First-principles data

DFT-r2SCAN run on PdHf7O16 (No. 1) finished: total spin moment = 0.00 μB per formula unit
DFT-PBEsol run on Li3SbS4 (No. 31) finished: magnetic moment = 0.00 μB per formula unit
DFT-r2SCAN run on C15 YIr2 finished: total magnetic moment = 0.00 μB per formula unit
vdW-DF2 run on MoMnFeZn (No. 216) (remark: another spin order may be lower) finished: total spin moment per formula unit = 0.78 μB
rev-vdW-DF2 run on Na2BaH3I (No. 107) finished: net magnetic moment = 0.00 μB per formula unit
DFT-r2SCAN run on BaSr2O (No. 227) finished: net moment per formula unit = 0.00 μB
DFT-r2SCAN run on CaMnSbH (No. 129) (remark: not the ground state) finished: magnetic moment = 3.47 μB per formula unit
DFT-PBEsol run on HfZr2CrC4 (No. 12) (remark: another spin order may be lower) finished: net moment per formula unit = 1.47 μB
DFT-HSE06 run on MnO (No. 36) finished: net magnetic moment = 0.00 μB per formula unit
r2SCAN+rVV10 run on AgBiP2S6 (No. 2) finished: magnetic moment per formula unit = 0.00 μB
DFT-r2SCAN run on BaSiI (No. 121) finished: net moment = 0.00 μB/formula unit
DFT-r2SCAN run on KCu2TaSe4 (Ama2) finished: magnetic moment = 0.00 μB/formula unit